Simulation summary

Task: estimate the DFT-r2SCAN result for Nb$_3$Ru$_4$Ag (I4/mmm) (same cell size and shape as Nb$_3$Ru$_4$Cu).
Answer: phonon-limited resistivity at 300 K 38.5 μΩ cm

Q: What does r2SCAN with HSE06 band edges give for the V$_{Zn}$ defect in petedunnite (CaZnSi$_2$O$_6$) (C2/c) (remark: further charges may be stable)?
A: The emission width at 300 K (electron capture at charge -1) is 0.80 eV.